Calculated properties

With PBE0, we obtain for K4Ca4AsP3 (Pmm2) (remark: doubtful: it includes the strain energy of another functional's geometry) a relative energy vs. I4mm ordering of 0.110 meV/atom.